Simulation summary

Ga2BiAs (I-42d, #122) by Boltzmann equation in r2SCAN+rVV10 (remark: without scattering by electrons) => anisotropy factor κ_lat(max)/κ_lat(min) at room temperature from the BTE with the r2SCAN meta-GGA 1.10, lowest principal lattice thermal conductivity at room temperature from the phonon Boltzmann equation with r2SCAN force constants 10.38 W/(m·K), BTE-calculated mean phonon thermal conductivity κ_ph at room temperature using the r²SCAN functional 11.07 W/(m·K)
CrNbO4 (C2/m) by Boltzmann equation in r2SCAN (remark: without scattering by spins) => anisotropy factor κ_lat(max)/κ_lat(min) at room temperature from the BTE with the r2SCAN meta-GGA 1.61, lowest directional κ_L at room temperature (r2SCAN) 17.2 W/(m·K), BTE-calculated mean phonon thermal conductivity κ_ph at room temperature using the r²SCAN functional 21.06 W/(m·K)